crystal & symmetry & case & method & remark & result \\
\hline
Sr3Mg2Au4 & C2/m & - & DFT (r2SCAN) & - & imaginary part of the interband dielectric function at 0.5 eV 66; imaginary part of the interband dielectric function at 0.75 eV 43; imaginary part of the interband dielectric function at 1 eV 25; imaginary part of the interband dielectric function at 1.25 eV 23; imaginary part of the interband dielectric function at 1.5 eV 19; imaginary part of the interband dielectric function at 2 eV 12 \\
Ba2Pt3PdGa4 & C222 & neutral Pt antisite on the Ga site (PtGa) (site 2 of 3), pure-element reservoirs, 30-atom supercell & hybrid DFT (HSE06) & doubtful: it includes the strain energy of another functional's geometry & defect formation enthalpy ΔH_f 0.53 eV \\
Cu3CS4 & I-42m & - & r2SCAN+D3(BJ)-ATM & doubtful: the average over energy may be far from the value at the Fermi level itself, and can even change the other way & density of states within about 0.2 eV of the Fermi energy 0.621 states/eV per atom \\
K3In2Br5 & I4/mmm & - & MS0 & - & electron effective mass 0.37 mₑ \\
Pm-3m Sc3InN(100) covered by P213 PdGa(100) & - & - & r2SCAN+rVV10 & - & ideal work of separation 2.55 J/m2; closest atomic contact across the interface 2.26 Å; contact potential across the interface 1.23 eV \\
InB5O8(OH)2 & C2 & - & DFT (r2SCAN) & - & average frequency weighted by the In partial VDOS 164 cm⁻¹; average frequency weighted by the H partial VDOS 1455 cm⁻¹; average frequency weighted by the B partial VDOS 849 cm⁻¹; average frequency weighted by the O partial VDOS 601 cm⁻¹ \\
ZnCr2SnO6 & R3 & (11-20) surface, ending in O over O, O and ZnCr2Sn, from the bulk band edges & hybrid DFT (HSE06) & - & surface ionization energy 7.65 eV \\
Hf3TiCu2 & P4mm & - & DFT (r2SCAN) & - & real part of the relative permittivity at 633 nm 2.6; absorptive part ε_2 of the complex permittivity for 633 nm light 23 \\
YbCdP2O7 & P-1 & - & DFT (r2SCAN) & - & net magnetic moment μ 0.01 μB per atom \\
NaLi5Br6 & C2/m & - & r2SCAN with spin–orbit coupling & - & valence-band spin-splitting energy 0.00 meV; valence-band spin-splitting coefficient α 0.00 eV Å; spin-splitting energy ΔE (CB) 0.00 meV; CB spin-splitting coefficient α 0.00 eV Å \\
(1 0 0) YTiGe surface & I4/mmm & film thickness 6.0 Å & hybrid DFT (HSE06) & - & density of states within about 0.2 eV of the Fermi energy 0.353 states/eV per atom; spin polarization near the Fermi level 11.75 %; largest local magnetic moment (spin contribution) 1.676 Bohr magnetons \\
WIr3Si4 & P21/m & - & DFT (r2SCAN) & - & formation enthalpy -0.57 eV/atom \\
Sc5Mg4Cu & P4/mmm & - & DFT (r2SCAN) & - & reflectance at 450 nm 53 %; reflectance at 550 nm 53 %; reflectance at 633 nm 53 %; reflectance at 650 nm 54 % \\
ZrRhNiCu & Pmmm & +4.5% uniaxial strain along [001] & PET-OMAD-S (machine-learned potential) & - & volume 14.1 Å³/atom \\
C13H18N2O4 & P-1 & - & r2SCAN+rVV10 & - & volume 9.0 Å³/atom \\
Sm4Mg3Co2 & P2/m & - & DFT (r2SCAN) & - & ρλ along the worst axis 36.0 ×10⁻¹⁶ Ω m² \\
Sc6Zn5In & Immm & - & DFT (r2SCAN) & - & stiffness matrix element C44 75.2 GPa; stiffness matrix element C55 22.6 GPa; stiffness matrix element C66 75.1 GPa \\
HfZrCGe & P-6m2 & - & hybrid DFT (HSE06) & - & minimum optical phonon frequency ω_min at the Γ point (imaginary modes negative) 65.22 cm⁻¹ \\
Cs2Pt3S4 & Fmmm & - & r2SCAN+rVV10 & - & shear modulus 13.0 GPa; E 34.5 GPa; Poisson coefficient 0.32; mass density 6.90 g/cc; bulk modulus 26.5 GPa; elastic anisotropy index Aᵁ 1.4 \\
YCu3I6 & Pmn21 & - & r2SCAN+rVV10 & - & bulk modulus B 18 GPa \\
stannite-type Cu2ZnSiTe4 & - & - & DFT (r2SCAN) & - & large-polaron binding energy for holes 4 meV; Fröhlich polaron binding energy E_p (electron) 3 meV \\
PdPTe & Pbcn & - & r2SCAN+rVV10 & - & 5p-projected electron count per Te site in the occupied bands 4.1; band center ε_5p − E_VBM of occupied Te states -3.02 eV \\
Na2VO(P2O7) & P21/c & (110) surface, ending in O over O and O, from the bulk band edges & hybrid DFT (HSE06) & - & surface EA 4.25 eV \\
Fe5Co3 & I4/mmm & - & DFT (r2SCAN) & metallic, and in good metals electrons carry most of the heat & B/G ratio 1.71; P-wave velocity V_P 6.65 km s⁻¹; transverse wave speed c_T 3.81 km s⁻¹; average elastic wave velocity v_m 4.23 km s⁻¹; T_Debye 560 K; κ_L,min 1.6 W/(m K) \\